First-principles data

Task: estimate the r²SCAN result for AgZn3GaS5 in C2221.
Answer: unit cell volume (Z = 4) 812.4 Å³

Task: estimate the rev-vdW-DF2 result for MoReS4 in P-6m2.
Answer: unit cell volume 105.8 Å³, number of atoms in the cell 6 and volume per atom 17.63 Å³

Task: estimate the r²SCAN result for Cs2SrI3Cl in Immm.
Answer: unit cell volume 710.8 Å³, number of atoms in the cell 14 and volume per atom 50.77 Å³

Q: What does r²SCAN give for Ca7Ag24BeF48 in Cm?
A: The unit cell volume is 2477 Å³ and the number of atoms in the cell is 160.